DFT results

| Crystal | Symmetry | Functional | Remark | Result |
|---|---|---|---|---|
| SmZnSi | P4/nmm | DFT-PBE | - | unit cell volume (Z = 2) 126.1 Å³ |
| Nb4RhP | I422 | DFT (r2SCAN) | - | unit cell volume 197.3 Å³; number of atoms in the cell 12 |
| Ti3S2Se4 | P-3m1 | PBE+D3(BJ) | - | unit cell volume 177.1 Å³; number of atoms in the cell 9; volume per atom 19.68 Å³ |
| spinel MgTi2O4 | - | DFT (LDA) | - | unit cell volume (56 atoms) 587.4 Å³ |
| K3RbI4 | Cmmm | DFT-PBEsol | - | unit cell volume 710.2 Å³; number of formula units Z 2; volume per atom 44.39 Å³ |
| Ca2CuUO6 | P2/m | r2SCAN+U | - | unit cell volume (Z = 1) 123.5 Å³ |
| delafossite CuAlO2 | R-3m | DFT (LDA) | - | unit cell volume (hexagonal axes) 115.5 Å³; number of atoms in the cell 12; volume per atom 9.627 Å³ |
| SrAg2Se2 | I4/mmm | PET-OMAD-S+D3(BJ) (machine-learned potential) | - | unit cell volume (Z = 2) 214.3 Å³; volume per atom 21.43 Å³ |
| Nb3RuN4 | P3m1 | MACE-MPA-0 (machine-learned potential) | doubtful: it relaxed to a cell whose proportions differ from the given one's by over 8% | unit cell volume (Z = 1) 90.89 Å³; volume per atom 11.36 Å³ |
| BaCoSeSO8 | Cm | DFT-PBEsol | - | unit cell volume (Z = 2) 340.9 Å³ |
| Mg2HgZn2Se5 | I-4m2 | r2SCANh | - | unit cell volume 506.6 Å³; number of formula units Z 2 |
| K3InCl6 | Fm-3m | DFT-PBEsol | - | unit cell volume 1255 Å³; number of formula units Z 4; volume per atom 31.37 Å³ |
| wurtzite aluminum nitride | P63mc | HSE06+D3 | - | unit cell volume (Z = 2) 40.52 Å³ |
| Li2GeCl4 | I4/mmm | r2SCAN+rVV10 | - | unit cell volume (14 atoms) 343.8 Å³; volume per atom 24.56 Å³ |
| lanthanum metaborate | C2 | hybrid DFT (HSE06) | - | unit cell volume 225.2 Å³; number of atoms in the cell 20 |
| In3GaS4 | Cm | PET-OMAD-S+D3(BJ) (machine-learned potential) | - | unit cell volume 375.0 Å³; number of formula units Z 2; volume per atom 23.44 Å³ |
| Rb2Ni(SO4)2·6H2O Tutton salt | - | r2SCAN+U | - | unit cell volume 672.1 Å³; number of formula units Z 2; volume per atom 10.84 Å³ |
| Al2GaP2As | P3m1 | GFN1-xTB (tight binding) | - | unit cell volume 131.6 Å³; number of formula units Z 1; volume per atom 21.94 Å³ |
| TaNiAgAl | F-43m | DFT-PBEsol | - | unit cell volume 234.0 Å³; number of formula units Z 4 |
| ZrMoNi2Ge4 | P4mm | SevenNet-l3i5 (machine-learned potential) | doubtful: it relaxed to a cell whose proportions differ from the given one's by over 8% | unit cell volume 122.6 Å³; number of formula units Z 1 |
| TaNbN2 | Imm2 | PET-OMAD-S (machine-learned potential) | - | unit cell volume 85.38 Å³; number of formula units Z 2 |
| ordered TiNiCuIn0.5Al0.5 | P-4m2 | hybrid DFT (HSE06) | - | unit cell volume (8 atoms) 109.5 Å³ |
| Y3ZrRh4 | P4/mmm | DFT (r2SCAN) | - | unit cell volume (Z = 1) 155.4 Å³ |
| Rb10MnGa9O20(OH)4 | P1 | r2SCAN+rVV10 | - | unit cell volume (48 atoms) 733.9 Å³ |